GeBiInTe4 (space group I-4m2) by DFT (PBE) => conventional cell volume 463.8 Å³, number of atoms in the cell 14
Ca2BeN2 (space group P21/c) by r2SCAN meta-GGA => cell volume (20 atoms) 284.6 Å³